Computed values

When ZnAuPd (space group No. 107) is calculated with r2SCAN+SOC, the cell volume is 90.80 Å³, the number of atoms in the cell is 6 and the volume per atom is 15.13 Å³.
We ran GGA-PBEsol on PbPtTi6 (space group No. 200) and found that its cell volume is 132.3 Å³ and its number of formula units Z is 1.
We ran GGA-PBEsol on AlIn2Sr2 (space group No. 12) and found that its cell volume is 595.5 Å³, its number of atoms in the cell is 20 and its volume per atom is 29.78 Å³.
We ran HSE on SrSb2O6 (space group C2/m) and found that its cell volume (18 atoms) is 270.0 Å³.
When Al2LiKSi2 (space group No. 99) is calculated with mBEEF, the cell volume (6 atoms) is 137.3 Å³ and the volume per atom is 22.89 Å³.
We ran r²SCAN on Ni2AuCu (space group I-4m2) (remark: doubtful) and found that its cell volume (Z = 2) is 100.1 Å³.
We ran SevenNet-0 (machine-learned potential) on Ba2LaSbO6 (space group C2/m) and found that its cell volume (Z = 2) is 332.1 Å³ and its volume per atom is 16.60 Å³.
We ran r²SCAN on MoOs2Ir (space group Cmcm) and found that its cell volume (Z = 4) is 229.8 Å³ and its volume per atom is 14.36 Å³.
When HfGa2Br4Cl2 (space group No. 12) is calculated with r2SCAN+rVV10, the cell volume (18 atoms) is 535.7 Å³ and the volume per atom is 29.76 Å³.
When YAgTe2 (space group No. 160) is calculated with r2SCAN+rVV10, the cell volume (hexagonal axes, Z = 3) is 424.6 Å³.
When titanium disulfide (space group No. 141) is calculated with GGA-PBEsol, the cell volume is 225.9 Å³ and the number of formula units Z is 4.
When Ga3PNSb (space group No. 8) is calculated with SevenNet-0 (machine-learned potential), the cell volume (Z = 4) is 490.4 Å³ and the volume per atom is 20.43 Å³.
When Ag4MgLa (space group No. 216) is calculated with r²SCAN, the cell volume is 510.0 Å³ and the number of atoms in the cell is 24.
We ran GFN1-xTB (tight binding) on hexagonal boron nitride and found that its cell volume is 37.26 Å³ and its number of atoms in the cell is 4.
When Ga3Ag4MgCa2 (space group No. 115) is calculated with r2SCAN+rVV10, the cell volume (10 atoms) is 208.2 Å³.
We ran r²SCAN on MnNiTe (space group No. 216) and found that its cell volume is 214.9 Å³ and its number of formula units Z is 4.
When LuGe2TaO6 (space group Fm-3m) is calculated with MACE-MPA-0 (machine-learned potential), the cell volume (Z = 4) is 561.4 Å³.
We ran r²SCAN on wurtzite beryllium oxide (space group No. 186) and found that its cell volume is 27.51 Å³ and its number of atoms in the cell is 4.
When Pd2PtNi7Co2 (space group No. 107) is calculated with PET-OMat-S (machine-learned potential), the cell volume (Z = 2) is 289.0 Å³.
We ran r²SCAN on Co2Sc (space group No. 194) and found that its cell volume is 165.0 Å³ and its number of atoms in the cell is 12.
We ran r²SCAN on SnBeTl2F6 (space group No. 1) and found that its cell volume (Z = 1) is 179.5 Å³.
We ran GGA-PBEsol on ScHfN (space group P-6m2) and found that its cell volume is 90.38 Å³ and its number of formula units Z is 2.
We ran rVV10 on ScGe2SbTe5 (space group No. 156) and found that its cell volume is 274.6 Å³, its number of formula units Z is 1 and its volume per atom is 30.51 Å³.
When zinc sulphide (space group No. 156) is calculated with Stillinger-Weber (force field), the cell volume (16 atoms) is 316.0 Å³.
We ran r2SCAN+U on usovite-type Cr2CuCaBa2F14 and found that its cell volume (Z = 4) is 1082 Å³.
We ran r²SCAN on Ga2InSc2N5 (space group No. 160) and found that its cell volume (hexagonal axes) is 327.1 Å³ and its number of atoms in the cell is 30.
We ran r2SCAN+rVV10 on NaLuSi2O4(OH)4 (space group P21) and found that its cell volume (Z = 2) is 294.1 Å³ and its volume per atom is 9.190 Å³.
When Bi2CoSe4 (space group No. 166) is calculated with rev-vdW-DF2, the cell volume (hexagonal axes) is 509.1 Å³, the number of formula units Z is 3 and the volume per atom is 24.24 Å³.
We ran HSE on FeReMn2B4 (space group No. 6) and found that its cell volume is 73.44 Å³ and its number of atoms in the cell is 8.
We ran LDA on AlScN2 (space group No. 166) and found that its cell volume (hexagonal axes) is 113.6 Å³ and its number of formula units Z is 3.
We ran r²SCAN on Si4BC5 (space group No. 82) and found that its cell volume (20 atoms) is 192.8 Å³.
When Cd13PbLi2Se16 (space group No. 121) is calculated with r²SCAN, the cell volume (Z = 2) is 1825 Å³.